formula & symmetry & method & result \\
\hline
tetragonal Au3 Mg5 & I4/mcm & r²SCAN & bulk resistivity times mean free path along the axis where the product is largest 16.4 ×10⁻¹⁶ Ω m² \\
tetragonal Ag2 Sr1 Zn2 & P4/nmm & r²SCAN & reflectivity for light of wavelength 450 nm 78 %; reflectivity for light of wavelength 550 nm 80 %; reflectivity for light of wavelength 633 nm 79 %; reflectivity for light of wavelength 650 nm 79 % \\
tetragonal Au1 C1 Ti2 V1 & P4/mmm & r²SCAN & unscreened intraband plasma energy 2.70 eV; position of the lowest plasmon resonance 10.80 eV; solar-weighted absorptance of an optically thick sample 47 %; visible light transmission (VLT) through a 10 nm film 19 %; average interband ε₂ between 800 and 2500 nm 25 \\
tetragonal O10 Pu4 U1 & I4/m & r2SCAN+U & nearest-neighbour Pu–O distance 2.34 Å; nearest-neighbour U–O distance 2.34 Å \\
Ag2CdSiTe4 & I-42m & r2SCAN+rVV10 and r2SCAN & Frohlich constant for electrons 0.181; electron polaron binding energy 3.4 meV; polaron-renormalized electron effective mass 0.095 m₀; Fröhlich polaron coupling constant for holes 0.386; Eb (hole polaron) 7.3 meV; hole-polaron mass m_pol 0.48 m₀ \\
cubic Al1 Pt1 W6 & Pm-3 & r²SCAN & formation energy from the elements -0.06 eV atom⁻¹ \\
CaFeNiGe2 & I-4m2 & r²SCAN & cell volume per atom 16.9 A^3/atom \\
tetragonal Au1 Co2 Zr2 & P4/mbm & r²SCAN & shear modulus 66.3 GPa; Young's modulus 173 GPa; negative ratio of transverse to axial strain 0.30; D_calc 10.1 g/cc; bulk modulus (K) 147 GPa; AU 0.11 \\